DFT results

Mo2RhNi (Pmmn), +1.5% (001) biaxial strain by PBEsol → cell volume per atom 13.8 A^3/atom
MoSi2 on Ga2AsP(110) by r2SCAN → interfacial energy 1.90 J/m^2
AuOF (R-3), F on O's site, in equilibrium with the phases into which the crystal would decompose by r2SCAN with HSE06 band edges → formation energy E_f of the defect with charge +1 for a Fermi level at the top of the valence band -0.32 eV, formation energy E_f of the defect with charge 0 for a Fermi level at the top of the valence band 1.54 eV, formation energy E_f of the defect with charge -1 for a Fermi level at the top of the valence band 4.36 eV
HfNb3B4 (Pmm2) by r2SCAN → avg. Im ε_inter for λ from 800 to 2500 nm 30
CaWF5 (C2/c) by r2SCAN+U → hole effective mass along b 26 m_e, m_h* along a 46 m_e
Sr2CaRuO6 (I4/m), -0.8% biaxial strain in the (001) plane by PBEsol+DMFT → highest long-lived on-site d-electron moment in the paramagnetic (PM) phase 1.425 μ_B, largest instantaneous d-shell magnetic moment 2.088 μ_B
AgAuZn (Cm) by r2SCAN → volume-specific absorption cross-section σ_abs/V of a small sphere in H₂O (400–700 nm) 24 μm²/μm³, volume-specific absorption cross-section σ_abs/V of a small sphere in H₂O (700–1350 nm) 1.0 μm²/μm³
KCeSiSe4 (P21) by r2SCAN+rVV10 → enthalpy of formation -1.44 eV/atom
HgZn4SSe4 (R3m), -1% (10-10) biaxial strain by HSE06 → c-axis length 49.49 Å, mass density 5.748 g/cc, average nearest-neighbour interatomic distance 2.440 Å, shortest Se–neighbor distance in the first coordination shell 2.442 Å, d_max from Se to its first coordination shell 2.613 Å, out-of-plane strain normal to (10-10) 0.889 %
amorphous Fe59B29Sc12 by r2SCAN (remark: a learned potential made the glass) → ρ 6.20 g/cc
CrRu3Ir12 (P4/mmm) by r2SCAN → n(Cr 3d) per atom summed over filled states 5.0, occupied Cr 3d band center relative to the Fermi level -2.46 eV, n(Ru 4d) per atom summed over filled states 7.2, occupied Ru 4d band center relative to the Fermi level -3.33 eV, n(Ir 5d) per atom summed over filled states 7.8, occupied Ir 5d band center relative to the Fermi level -3.92 eV
Cs2CaRuH6 (P-3m1) by r2SCAN → enthalpy of formation -0.40 eV/atom
NiAs2O6 (P-31m), at 300 K by r2SCAN+U → lattice thermal conductivity 22 W/(m K), monoisotopic lattice thermal conductivity 23 W/(m K), lattice contribution to the thermal conductivity with 100 nm grains 13 W/(m K), lattice component of thermal diffusivity 7.8 mm²/s, C_V 2.88 MJ/(m³ K), heat-capacity-weighted mean anharmonic linewidth relative to frequency (%) 0.84
Na3Np2TiS6 (C2/m) by r2SCAN → Np spin moment magnitude (with SOC) 3.42 μ_B, Ti spin moment magnitude (with SOC) 0.98 μ_B, net spin moment with SOC 8.74 μB per formula unit
chalcopyrite magnesium germanium arsenide by PBEsol, with HSE06's band energies → acoustic-phonon contribution to the hole resistivity, to the nearest 5% 5 %, momentum scattering time of holes 120 fs, μ_p ∥ c (uniaxial crystal) 940 cm2/V·s, full-matrix-element hole mobility along the axis where it is largest 940 cm2/V·s, magnitude of the Seebeck coefficient at a hole concentration of 10¹⁸ cm⁻³ in that model 310 μV/K, hole DOS effective mass from the HSE06 band structure 0.33 m_e
Sc2AsSe (R-3m) by isotropic Eliashberg theory in r2SCAN → T_c (isotropic Migdal–Eliashberg) 0.0 K